BaCr2O4 in #59 by HSE06 -> highest Cr on-site moment magnitude within atom-centered spheres 2.45 μB
C17H18N2O2 in #2 by r²SCAN+rVV10 -> hull distance 151 meV/atom, E_coh 4.99 eV/atom, crystallographic density Dx 1.36 g/cm3
Gd3CuSiS7(10-10) surface in #173, S-terminated, with S and Gd beneath, from the bulk band edges by r²SCAN -> CBM depth below vacuum 3.87 eV
film of cubic ZnSe2(110) on cubic HfO2(110) by r²SCAN+rVV10 -> W_sep 1.05 J/m², shortest film–substrate distance 1.91 angstrom, interface dipole 1.64 eV
hexagonal La2O3 in #164, N incorporated on the O sublattice paired with the H interstitial (N(O)–H(i)) by HSE06 (remark: the host may rearrange around N_O–H_i(+2)) -> metastable charge-state transition level (3+/2+) referenced to the VBM 1.42 eV, metastable charge-state transition level (3+/2+) under the CBM 3.89 eV, metastable charge-state transition level (2+/1+) referenced to the VBM 2.04 eV, metastable charge-state transition level (2+/1+) under the CBM 3.27 eV
Y3HfFe8 in #160 by r²SCAN -> theoretical SOC-corrected band gap 0.00 eV
Ba8AgAu4 in #12 by r²SCAN -> partial DOS of Ba 5d states at EF per eV and Ba atom 1.06, partial DOS of Ag 4d states at EF per eV and Ag atom 0.021, partial DOS of Au 5d states at EF per eV and Au atom 0.041
Sn6SeTe5 in #12 by HSE06 -> V/N 32.0 Å^3/atom